DFT results

Within a dielectric-dependent hybrid + SOC, β-AlxIn1−xGaO3 (x = 0.75)/β-AlxIn1−xGaO3 (x = 0.5) (substrate: β-Al0.75In0.25GaO3(010)) (remark: this method failed a lab check: barrier for holes) is found to have a valence band offset (first layer relative to the second layer) of -0.212 eV.